[WC] MgHf₃N (Pm-3m): cell volume V = 87.22 Å³, number of atoms in the cell = 5
[DFT-r2SCAN] CaHg3Ti4O12 (Im-3): cell volume V = 453.6 Å³, number of atoms in the cell = 40
[DFT-r2SCAN] hexagonal vanadium disilicide: cell volume V (Z = 3) = 112.4 Å³
[DFT-PBEsol] Al₄GaN₅ (R3m): cell volume V (hexagonal axes) = 319.8 Å³, number of atoms in the cell = 30
[DFT-PBE] CuCo₇ (Cmm2): cell volume V = 175.7 Å³, number of atoms in the cell = 16, volume per atom = 10.98 Å³
[DFT-r2SCAN] D022 tantalum trialuminide: cell volume V = 125.1 Å³, number of formula units Z = 2, volume per atom = 15.64 Å³
[DFT-PBEsol] Rb₃Al₂GaBi₃H₃ (R3): cell volume V (hexagonal axes) = 984.1 Å³, number of formula units Z = 3, volume per atom = 27.34 Å³
[DFT-HSE06] KAg₂VO₄ (I-42m): cell volume V = 253.2 Å³, number of formula units Z = 2, volume per atom = 15.82 Å³
[DFT-r2SCAN] Co2HfSiGe (Cmcm): cell volume V (Z = 4) = 272.1 Å³
[r2SCAN+D4] Cu₃AgBr₄ (P-43m): cell volume V (8 atoms) = 192.1 Å³
[DFT-r2SCAN] ZnBeSi₂N₄ (I-4): cell volume V = 148.5 Å³, number of formula units Z = 2, volume per atom = 9.280 Å³
[r2SCAN0+SOC] HP-bismuth sesquioxide (P31c): cell volume V = 320.3 Å³, number of atoms in the cell = 20